According to r2SCAN+rVV10, an InSbSe3(0001) slab [P321] has a surface ionization potential (IP) of 5.9 eV.